Simulation summary

r²SCAN with HSE06 band edges gives the AlGaAs2(110)/Ni2Si interface (remark: this method failed a lab check: a barrier's change between two contacts on one III–V crystal; this method failed a lab check: a barrier's change between two nitrides or other such compounds on Si or Ge) an n-type barrier height of 0.831 eV and a p-type barrier height of 0.908 eV.

r²SCAN with spin–orbit coupling gives ScCoPtAl [F-43m] an orbital moment per Pt atom (M ∥ a) of 0.003 μ_B.

r²SCAN+rVV10 gives a random alloy of Cd0.886Zn0.114Se [P63mc] an alloy mixing energy E_mix of 4.0 meV/atom, an enthalpic interaction parameter of 0.080 eV per shared site, a ρ of 5.59 g/cm³ and a volume expansion relative to Vegard's rule of -0.1 %.

r²SCAN predicts that La2YNi2 [Cmmm] has a CIE L* of 81, a colour parameter a* of 1, a b* (CIELAB color) of -1 and a CIE 1976 a,b chroma of 1.

r²SCAN gives Y5Ru4Rh [P4/mmm] a hyperbolic bandwidth of 0.00 eV and an average interband ε₂ between 800 and 2500 nm of 15.

r²SCAN with spin–orbit coupling gives hole-type charge carriers in Zr2TiNi4Sb4 [I-42m] (remark: The undoped crystal's own electrons and holes change the coefficient by 10 μV/K or more up to 10¹⁸ per cm³ at 600 K and up to 10¹⁹ at 900 K, and the second set's often at heavier doping and lower temperature too. Those values, of which some even have their sign reversed, hang on the gap, and on giving electrons and holes the same relaxation time. HSE06 gives these bands a gap of 0.69 eV) a thermopower S with 1e+18 carriers/cm³ at room temperature of 550 μV/K, a thermopower S with 1e+19 carriers/cm³ at room temperature of 352 μV/K, a thermopower S with 1e+20 carriers/cm³ at room temperature of 157 μV/K and a thermopower S with 1e+21 carriers/cm³ at room temperature of 67 μV/K.

r²SCAN+U+rVV10 gives MnTiF6·6H2O [R-3] a lattice vibrational free energy at 50 K of 175 meV/atom, a lattice vibrational free energy at 100 K of 173 meV/atom, a lattice vibrational free energy at 200 K of 164 meV/atom, a lattice vibrational free energy at 298 K of 149 meV/atom, a lattice vibrational free energy at 600 K of 74 meV/atom and a lattice vibrational free energy at 1000 K of -69 meV/atom.

HSE predicts that Al on Hf's site next to La on Zr's site in HfZrO4 [Pc] (an ordered alloy) (remark: the host may rearrange around Al_Hf–La_Zr(+1); a lower state of Al_Hf–La_Zr(+1) may be missing; Al_Hf–La_Zr can rearrange into a lower defect) has a total magnetization for charge state q = +1 of 1 μ_B.